DFT results

* AlSiSbN$_4$ (R3): DFT-HSE06 conventional cell volume (hexagonal axes, Z = 3) 348.4 Å³
* Mg$_3$Gd (Fm$\bar{3}$m): DFT-PBEsol (remark: not the ground state) conventional cell volume (16 atoms) 385.7 Å³
* Hf$_4$TiAl$_3$ (Fmmm): DFT-r2SCAN conventional cell volume (32 atoms) 603.5 Å³
* TiH (F-43m): DFT-r2SCAN conventional cell volume (Z = 4) 80.72 Å³
* SnSi$_5$C$_6$ (R3): DFT-r2SCAN conventional cell volume (hexagonal axes) 401.9 Å³, number of formula units Z 3
* SrIr$_2$Si$_2$ (P4/nmm): DFT-PBEsol conventional cell volume (10 atoms) 173.1 Å³
* Mn3Fe8Si5 (Pm-3m): TM conventional cell volume (Z = 1) 167.9 Å³
* Ca$_2$Mg$_3$CdNiS$_7$ (R$\bar{3}$m): DFT-r2SCAN conventional cell volume (hexagonal axes) 1591 Å³, number of atoms in the cell 84
* C$_{12}$H$_8$Br$_2$MnN$_4$ (Pnnm): r2SCAN+rVV10 conventional cell volume 713.9 Å³, number of atoms in the cell 54, volume per atom 13.22 Å³
* MnAlSn (I4mm): PET-OMat-S (machine-learned potential) conventional cell volume (Z = 2) 93.94 Å³, volume per atom 15.66 Å³
* Sc$_2$AgSi$_2$ (P4/mbm): DFT-r2SCAN conventional cell volume (10 atoms) 178.0 Å³
* Zn$_3$Se$_2$S (Cc): r2SCAN+rVV10 conventional cell volume 512.4 Å³, number of atoms in the cell 24
* CsInBr$_2$ (R$\bar{3}$m): PET-OMAD-S (machine-learned potential) conventional cell volume (hexagonal axes) 479.1 Å³, number of formula units Z 3
* Rb2SiF6 (Fm-3m): DFT-PBEsol conventional cell volume (Z = 4) 593.8 Å³, volume per atom 16.49 Å³
* OsHBrCl$_5$ (Cm): r2SCAN+D3(BJ) conventional cell volume (Z = 2) 383.6 Å³
* Ga2Al5P4Bi3 (R3m): DFT-PBEsol conventional cell volume (hexagonal axes) 1040 Å³, number of formula units Z 3
* TaCu$_5$ (C2/m): DFT-PBEsol conventional cell volume (Z = 2) 150.5 Å³
* MgSnN$_2$ (magnesium tin nitride) (P3m1): DFT-r2SCAN conventional cell volume (4 atoms) 56.11 Å³, volume per atom 14.03 Å³
* ZnCo2Se4 (Fd-3m): DFT-PBE conventional cell volume 1060 Å³, number of formula units Z 8
* ZrVC2 (P4/mmm): DFT-PBE conventional cell volume 44.59 Å³, number of atoms in the cell 4, volume per atom 11.15 Å³
* Zn3Sn3P4 (P-1): r2SCAN+rVV10 conventional cell volume 1874 Å³, number of formula units Z 8
* Hf2TiSnC4 (P3m1): DFT-PBEsol conventional cell volume 119.5 Å³, number of formula units Z 1
* AuSn2Sb3 (Cc): DFT-PBEsol conventional cell volume 799.6 Å³, number of formula units Z 4
* Zr$_3$ScAu$_4$ (I4mm): OFR2 conventional cell volume (Z = 2) 311.5 Å³
* Al$_3$BAs$_2$P$_2$ (Cm): rev-vdW-DF2 conventional cell volume 312.4 Å³, number of atoms in the cell 16
* wurtzite gallium(III) arsenide: GFN1-xTB (tight binding) conventional cell volume 96.26 Å³, number of formula units Z 2
* NiSc$_2$SiO$_6$ (R$\bar{3}$): DFT-PBEsol conventional cell volume (hexagonal axes) 292.2 Å³, number of atoms in the cell 30
* ReAl$_6$ (Cmcm): DFT-r2SCAN conventional cell volume (Z = 4) 448.6 Å³, volume per atom 16.02 Å³
* calcite-type strontium carbonate: DFT-PBEsol conventional cell volume (hexagonal axes, 30 atoms) 428.8 Å³
* MnGeO$_3$ (manganese metagermanate) (Pbca): LAK conventional cell volume 1006 Å³, number of atoms in the cell 80, volume per atom 12.57 Å³
* YbNiH5 (Immm): DFT-r2SCAN conventional cell volume 109.1 Å³, number of atoms in the cell 14, volume per atom 7.790 Å³
* Co2GaSn (Fm-3m): DFT-r2SCAN conventional cell volume 214.2 Å³, number of atoms in the cell 16